Computed values

According to r²SCAN, CuAu3Al in C2/m has a hull distance of 37 meV atom⁻¹, a cohesive energy of 3.74 eV/atom, a N(EF) of 0.29 per eV per atom, a bare electronic specific heat coefficient γ of 3.40 mJ/(mol K²), a D_calc of 14.08 g/cc and a formation enthalpy with spin-orbit coupling of -0.200 eV/atom.
At the r²SCAN level, orthorhombic Ba3Mg4Si4 in Immm, No. 71 shows a hull distance of 61 meV atom⁻¹, a cohesive energy of 3.26 eV/atom, a N(EF) of 0.07 per eV per atom, a bare electronic specific heat coefficient γ of 1.8 mJ/(mol K²) and a D_calc of 3.61 g/cc.
At the r²SCAN level, tetragonal CaCoCrP2 in I-4m2, No. 119 shows a hull distance of 39 meV atom⁻¹, a cohesive energy of 4.22 eV/atom, a N(EF) of 0.43 per eV per atom, a bare electronic specific heat coefficient γ of 5.05 mJ/(mol K²) and a D_calc of 4.45 g/cc.
According to r²SCAN, tetragonal Ga8IrSc2 in P4/mmm, No. 123 has a hull distance of 1 meV atom⁻¹, a cohesive energy of 3.98 eV/atom, a N(EF) of 0.32 per eV per atom, a bare electronic specific heat coefficient γ of 8.4 mJ/(mol K²), a D_calc of 7.47 g/cc and a formation enthalpy with spin-orbit coupling of -0.535 eV/atom.
According to r2SCAN+rVV10, triclinic BrCl6HSb in P1, No. 1 has a hull distance of 109 meV atom⁻¹, a cohesive energy of 2.25 eV/atom, a N(EF) of 0.23 per eV per atom, a bare electronic specific heat coefficient γ of 4.77 mJ/(mol K²), a D_calc of 2.63 g/cc and a formation enthalpy with spin-orbit coupling of -0.633 eV/atom.
According to r²SCAN, triclinic Co2Ni13 in P-1, No. 2 has a hull distance of 8 meV atom⁻¹, a cohesive energy of 4.66 eV/atom, a N(EF) of 1.03 per eV per atom, a bare electronic specific heat coefficient γ of 36.5 mJ/(mol K²) and a D_calc of 9.26 g/cc.
According to r²SCAN, trigonal Ag4Li3Zn2 in P-3m1, No. 164 has a hull distance of 2 meV atom⁻¹, a cohesive energy of 2.29 eV/atom, a N(EF) of 0.30 per eV per atom, a bare electronic specific heat coefficient γ of 6.39 mJ/(mol K²) and a D_calc of 6.99 g/cc.
At the r²SCAN level, orthorhombic Co2Fe3Pt3 in Immm, No. 71 shows a hull distance of 70 meV atom⁻¹, a cohesive energy of 5.28 eV/atom, a N(EF) of 0.66 per eV per atom, a bare electronic specific heat coefficient γ of 12.48 mJ/(mol K²), a D_calc of 13.76 g/cc and a formation enthalpy with spin-orbit coupling of -0.208 eV/atom.
At the r²SCAN level, hexagonal AlGa3Zn3 in P6_3/m, No. 176 shows a hull distance of 126 meV atom⁻¹, a cohesive energy of 2.23 eV/atom, a N(EF) of 0.35 per eV per atom, a bare electronic specific heat coefficient γ of 5.74 mJ/(mol K²) and a D_calc of 6.35 g/cc.
At the r²SCAN level, orthorhombic Ge5Ir3La2 in Ibam, No. 72 shows a hull distance of 0.0 meV atom⁻¹, a cohesive energy of 5.70 eV/atom, a N(EF) of 0.36 per eV per atom, a bare electronic specific heat coefficient γ of 8.6 mJ/(mol K²), a D_calc of 10.67 g/cc and a formation enthalpy with spin-orbit coupling of -0.824 eV/atom.
At the r²SCAN level, tetragonal Pd3ScZr2 in P4/mmm, No. 123 shows a hull distance of 71 meV atom⁻¹, a cohesive energy of 5.30 eV/atom, a N(EF) of 0.81 per eV per atom, a bare electronic specific heat coefficient γ of 11.46 mJ/(mol K²) and a D_calc of 8.26 g/cc.
At the r²SCAN level, monoclinic Ce5N6Pr in C2/m, No. 12 shows a hull distance of 2 meV atom⁻¹, a N(EF) of 0.88 per eV per atom, a bare electronic specific heat coefficient γ of 24.8 mJ/(mol K²), a D_calc of 7.74 g/cc and a total magnetic moment without the Pr 4f contribution of 3.24 μB per formula unit.
According to r2SCAN+U, BaYCoMnO5 in P4mm has a hull distance of 39 meV atom⁻¹, a N(EF) of 0.11 per eV per atom, a bare electronic specific heat coefficient γ of 2.43 mJ/(mol K²) and a D_calc of 6.05 g/cc.
At the r²SCAN level, tetragonal NiPtZr4 in I422, No. 97 shows a hull distance of 3 meV atom⁻¹, a cohesive energy of 6.08 eV/atom, a N(EF) of 1.01 per eV per atom, a bare electronic specific heat coefficient γ of 14.34 mJ/(mol K²), a D_calc of 8.85 g/cc and a formation enthalpy with spin-orbit coupling of -0.573 eV/atom.
At the r2SCAN+rVV10 level, Ba2UTiTe7 in Pnma shows a hull distance of 0.0 meV atom⁻¹, a cohesive energy of 4.29 eV/atom, a N(EF) of 0.30 per eV per atom, a bare electronic specific heat coefficient γ of 7.7 mJ/(mol K²), a D_calc of 6.59 g/cc and a formation enthalpy with spin-orbit coupling of -1.290 eV/atom.
At the r²SCAN level, tetragonal Ba2Cu4Ge3In in P-4m2, No. 115 shows a hull distance of 96 meV atom⁻¹, a cohesive energy of 3.66 eV/atom, a N(EF) of 0.48 per eV per atom, a bare electronic specific heat coefficient γ of 11.3 mJ/(mol K²) and a D_calc of 6.90 g/cc.